DFT results

When BBaCuLaO5 in P4bm is calculated with a study of an altermagnet's splitting in HSE06 (with r2SCAN's k-mesh correction), the mean AM spin splitting at the HSE06 level is 0.016 eV.

When CoCrO(PO4) in Imma is calculated with a test of r2SCAN+U's magnetic order (no splitting calculated), the mean AM spin splitting at the HSE06 level is 0.000 eV.